With PBEsol+U, we obtain for hexagonal CaMg6La (space group P-6m2) a unit cell volume (Z = 1) of 212.4 Å³.
With GGA-PBEsol, we obtain for monoclinic Ge3SiO8 (space group C2/m) a unit cell volume of 215.7 Å³ and a number of atoms in the cell of 24.
With GGA-PBEsol, we obtain for cubic PdCo3 (space group Fm-3m) a unit cell volume (Z = 4) of 188.7 Å³.
With optB88-vdW, we obtain for tetragonal VW2 (space group I4/mmm) a unit cell volume of 91.08 Å³ and a number of formula units Z of 2.